[PET-OMat-S (machine-learned potential)] MnPb intermetallic (space group P2_13, no. 198): volume of the conventional unit cell (Z = 4) = 171.0 Å³
[r2SCAN] ScMnGa intermetallic (space group Imma, no. 74): volume of the conventional unit cell = 205.7 Å³, number of formula units Z = 4
[r2SCAN] RhTaO4 (rhodium tantalum oxide) (space group I4_1md, no. 109): volume of the conventional unit cell (24 atoms) = 269.2 Å³
[r2SCAN] Co2RhSn2 (space group Pmc21): volume of the conventional unit cell = 159.8 Å³, number of formula units Z = 2, volume per atom = 15.98 Å³
[r²SCAN+rVV10] Cs2KP7 (cesium potassium phosphide) (space group P1, no. 1): volume of the conventional unit cell (10 atoms) = 315.1 Å³
[r²SCAN+D3(BJ)-ATM] NbTeSe (space group Cm, no. 8): volume of the conventional unit cell (Z = 6) = 452.7 Å³, volume per atom = 25.15 Å³
[r²SCAN+U] TiGe2O6 (space group P4_2/mnm, no. 136): volume of the conventional unit cell = 174.8 Å³, number of atoms in the cell = 18, volume per atom = 9.710 Å³
[r2SCAN] V5Ge3 (vanadium germanide) (space group I4/mcm, no. 140): volume of the conventional unit cell = 443.2 Å³, number of formula units Z = 4
[PET-OMat-S+D3(BJ) (machine-learned potential)] Rb2PtSe2 (space group Immm): volume of the conventional unit cell = 288.0 Å³, number of formula units Z = 2
[r2SCAN] Ca2ZnP2 (calcium zinc phosphide) (space group Ibam, no. 72): volume of the conventional unit cell (20 atoms) = 438.8 Å³
[PBEsol] RbLiBr2 (rubidium lithium bromide) (space group R-3m, no. 166): volume of the conventional unit cell (hexagonal axes) = 344.9 Å³, number of formula units Z = 3
[r²SCAN+rVV10] SnGeSTe (space group R3m, no. 160): volume of the conventional unit cell (hexagonal axes) = 313.8 Å³, number of formula units Z = 3, volume per atom = 26.15 Å³
[LDA] SiIn (space group F-43m, no. 216): volume of the conventional unit cell = 210.2 Å³, number of atoms in the cell = 8
[HSE06] γ-MgH2 (space group Pbcn): volume of the conventional unit cell (Z = 4) = 118.0 Å³, volume per atom = 9.836 Å³
[PBE] Sc2Ru intermetallic (space group I4/mmm, no. 139): volume of the conventional unit cell (Z = 2) = 119.9 Å³, volume per atom = 19.98 Å³
[HSE06] Gd3AlTa4O12 (gadolinium aluminum tantalum oxide) (space group Pm, no. 6): volume of the conventional unit cell (Z = 1) = 246.2 Å³
[rev-vdW-DF2] Ge3SiC2 (space group P3m1): volume of the conventional unit cell = 92.80 Å³, number of atoms in the cell = 6
[r²SCAN+rVV10] PtTe2 (space group P-3m1): volume of the conventional unit cell (3 atoms) = 75.11 Å³
[r2SCAN] AgPd2P2O8 (space group Fddd, no. 70): volume of the conventional unit cell = 1232 Å³, number of atoms in the cell = 104, volume per atom = 11.85 Å³
[PBEsol] Na4ICl3 (space group Pm-3m, no. 221): volume of the conventional unit cell = 202.5 Å³, number of formula units Z = 1
[LDA] Cd5S4Te (space group I-4, no. 82): volume of the conventional unit cell (20 atoms) = 503.9 Å³
[r²SCAN+rVV10] Eu3InO (europium indium oxide) (space group Pm-3m, no. 221): volume of the conventional unit cell = 124.7 Å³, number of atoms in the cell = 5, volume per atom = 24.94 Å³
[MACE-MPA-0 (machine-learned potential)] Hf4TiO10 (space group C2/m): volume of the conventional unit cell = 317.9 Å³, number of formula units Z = 2
[LDA] ZrTi2N3 (zirconium titanium nitride) (space group C2/c, no. 15): volume of the conventional unit cell = 239.2 Å³, number of formula units Z = 4